First-principles data

[r2SCAN+rVV10] CsBaI3 [Cmcm]: ΔEf = -1.94 eV per atom
[r²SCAN] DyCuIn2Te3 [R3m]: ΔEf = -0.69 eV per atom